First-principles data

| formula | space group | theory | S$_{vib}$(50 K) [J/(mol K)] | S$_{vib}$(100 K) [J/(mol K)] | S$_{vib}$(200 K) [J/(mol K)] | S$_{vib}$(298 K) [J/(mol K)] | S$_{vib}$(600 K) [J/(mol K)] | S$_{vib}$(1000 K) [J/(mol K)] | experiment |
|---|---|---|---|---|---|---|---|---|---|
| NpAm6O12 | R-3 | r²SCAN | 49 | 148 | 340 | 492 | 796 | 1032 | - |
| K2NiAs2 | Cmcm | r2SCAN+rVV10 | 29.5 | 79.0 | 151.0 | 197.5 | 282.5 | 346.0 | - |
| CrTeSe$_{4}$ | P2/m | r2SCAN+rVV10 | 25.8 | 78.6 | 162.6 | 218.4 | 320.4 | 396.0 | - |
| Cr$_{4}$GeSe$_{8}$ | F$\bar{4}$3m | r²SCAN | 42 | 139 | 309 | 426 | 645 | 809 | - |
| CrRb$_{2}$F$_{6}$ | Fm$\bar{3}$m | r2SCAN+U | 45.0 | 109.8 | 208.8 | 280.8 | 424.8 | 536.4 | - |
| GdTiO3 | Pnma | r2SCAN+U | 6.5 | 24.5 | 65.5 | 102.0 | 178.5 | 240.0 | - |
| tetragonal palladium oxide (PdO) | P4$_{2}$/mmc | r²SCAN | 2.8 | 10.6 | 26.6 | 40.4 | 70.4 | 94.6 | standard entropy 39.33 J/(mol K) (298 K) |
| Tl2SbF5 | Cmcm | r2SCAN+rVV10 | 66.4 | 140.0 | 243.2 | 313.6 | 447.2 | 547.2 | - |
| spinel mercury indium sulfide (HgIn2S4) | - | r²SCAN | 39.2 | 93.1 | 182.0 | 244.3 | 361.2 | 449.4 | - |
| GdFeO3-type bismuth manganite (BiMnO3) | - | r2SCAN+U | 13.0 | 37.0 | 84.5 | 122.5 | 201.5 | 263.5 | - |
| calcium pyroniobate (Ca2Nb2O7) | P$\bar{1}$ | r²SCAN | 15 | 60 | 155 | 232 | 396 | 529 | Ca2Nb2O7 (phase not stated): standard entropy 212.4 J/(mol K) (298.15 K, low-temperature heat capacity) |
| BaY2O4 | Fd-3m | r²SCAN | 13.3 | 44.8 | 112.0 | 165.9 | 277.2 | 364.0 | - |
| SrMo2O2(P2O7)2 | P21/c | r2SCAN+U | 28 | 101 | 253 | 386 | 692 | 957 | - |
| MnSr$_{2}$S$_{3}$ | Pnma | r²SCAN | 19.2 | 66.0 | 144.6 | 198.6 | 299.4 | 375.0 | - |
| CeRu4As12 | Im-3 | r²SCAN | 37 | 146 | 360 | 512 | 796 | 1010 | - |
| KMnCO$_{3}$F | P$\bar{6}$c2 | r2SCAN+U | 16.8 | 53.2 | 116.9 | 164.5 | 261.8 | 343.0 | - |
| In$_{2}$ZnTe$_{2}$Se$_{2}$ | P1 | r2SCAN+rVV10 | 52.5 | 124.6 | 227.5 | 293.3 | 413.0 | 501.9 | - |
| ZnP$_{2}$N$_{4}$ | R$\bar{3}$ | r²SCAN | 2.1 | 14.7 | 47.6 | 81.9 | 168.7 | 247.8 | - |
| Ag2ScInSe4 | I-4 | r2SCAN+rVV10 | 81.6 | 163.2 | 277.6 | 352.0 | 488.0 | 589.6 | - |
| Pd2O2F3 | C2/c | r²SCAN | 7.7 | 30.8 | 88.2 | 138.6 | 245.7 | 331.1 | - |
| iron tetraboride (FeB4) | Pnnm | r²SCAN | 0.5 | 5.0 | 24.0 | 48.0 | 112.0 | 169.5 | - |
| BaPdO3 | P63cm | r²SCAN | 12.5 | 35.5 | 78.5 | 114.0 | 190.5 | 252.0 | - |
| Eu$_{2}$KI$_{5}$ | P2$_{1}$/c | r2SCAN+rVV10 | 101.6 | 213.6 | 344.8 | 423.2 | 561.6 | 663.2 | - |
| YBiP$_{2}$O$_{8}$ | I$\bar{4}$m2 | r²SCAN | 14 | 55 | 140 | 214 | 377 | 517 | - |
| Bi$_{2}$CaTe$_{4}$ | R$\bar{3}$m | r2SCAN+rVV10 | 66.5 | 154.0 | 263.9 | 331.8 | 452.2 | 541.1 | - |
| HfCr$_{3}$Cu$_{2}$S$_{8}$ | Pmna | r²SCAN | 28 | 101 | 255 | 372 | 602 | 777 | - |
| SrB2S4 | Cccm | r²SCAN | 12.6 | 42.7 | 102.9 | 151.9 | 256.9 | 341.6 | - |
| AlIn$_{2}$Sb$_{3}$ | I$\bar{4}$m2 | r2SCAN+rVV10 | 42.6 | 99.6 | 183.6 | 238.8 | 340.8 | 416.4 | - |
| Mn$_{3}$Ba$_{2}$As$_{2}$O$_{2}$ | I4/mmm | r²SCAN | 29.7 | 98.1 | 214.2 | 294.3 | 445.5 | 558.9 | - |
| AlBiSr$_{2}$Se$_{5}$ | Cmc2$_{1}$ | r2SCAN+rVV10 | 54.9 | 145.8 | 274.5 | 358.2 | 511.2 | 624.6 | - |
| Na2ZrSe3 | C2/m | r²SCAN | 25.8 | 81.6 | 167.4 | 223.8 | 325.8 | 402.0 | - |
| Tl2Sr3I8 | C2/m | r2SCAN+rVV10 | 222 | 407 | 620 | 746 | 972 | 1138 | - |